Computed values

NaNi2AlO6 (space group C2/c)
functional: r²SCAN+rVV10
volume of the conventional unit cell: 448.0 Å³
number of atoms in the cell: 40
volume per atom: 11.20 Å³

CuGaSiTe$_4$ (space group Pc, no. 7)
functional: r²SCAN+rVV10
volume of the conventional unit cell: 399.1 Å³
number of formula units Z: 2

tin dioxide (space group P2/m, no. 10)
functional: DFT (LDA)
volume of the conventional unit cell (12 atoms): 150.6 Å³

Ge$_4$SSe$_3$ (space group Pm, no. 6)
functional: rev-vdW-DF2
volume of the conventional unit cell: 183.6 Å³
number of atoms in the cell: 8

AmMoO$_6$ (space group P2$_1$/c, no. 14)
functional: DFT-r2SCAN
volume of the conventional unit cell: 555.2 Å³
number of atoms in the cell: 32

CsPSSe$_2$ (space group Immm, no. 71)
functional: DFT-r2SCAN
volume of the conventional unit cell (Z = 4): 681.0 Å³

Y2ScAlS6 (space group R3)
functional: DFT-HSE06
volume of the conventional unit cell (hexagonal axes): 650.7 Å³
number of formula units Z: 3

beta-cristobalite silica (space group Fd$\bar{3}$m, no. 227)
functional: PET-OMAD-S+D3(BJ) (machine-learned potential)
volume of the conventional unit cell (Z = 8): 408.8 Å³

In$_2$Al$_2$P$_3$As (space group P$\bar{4}$m2, no. 115)
functional: GFN1-xTB (tight binding)
volume of the conventional unit cell: 192.1 Å³
number of formula units Z: 1
volume per atom: 24.01 Å³

La$_2$HfTcO$_7$ (space group C222$_1$, no. 20)
functional: DFT-r2SCAN
volume of the conventional unit cell (Z = 4): 629.6 Å³

IrCu2Al4 (space group Cmmm)
functional: r²SCAN+SOC
volume of the conventional unit cell: 200.5 Å³
number of atoms in the cell: 14

CaMnZnP2 (space group P2/m)
functional: DFT-r2SCAN
volume of the conventional unit cell: 191.9 Å³
number of atoms in the cell: 10